compound  space group  system  theory  refractive index at 589 nm with excitons  measured
GaAlO3  R3m, #160  under 2 GPa  HSE06+BSE  1.918  -
MgInBr2Cl  P4/mmm, #123  under uniaxial strain of +1% in the [110] direction  HSE06+BSE  2.425  -
Al2O3 (aluminum(III) oxide)  R3m, #160  +1.5% (0001) biaxial strain  HSE06+BSE  1.851  unstrained Al2O3 (phase not stated): refractive index = 1.77 (artificial alumina, 99.98% pure)
NaCl-type magnesium telluride  -  -  HSE06+BSE  3.384  -
Cs2CaCl2I2  I4/mmm  +1.5% uniaxial strain along [100]  HSE06+BSE  1.921  -
Lu4O4H3F  Pm, #6  -  HSE06+BSE  2.188  -
α-PbO2-type GeO2  Pbcn  -3% biaxial strain in the (010) plane, other dimensions held  HSE06+BSE  1.937  unstrained GeO2 (amorphous): refractive index = 1.603 (at 656 nm)
MgGa2SiO6  R3, #146  -  HSE06+BSE  1.929  -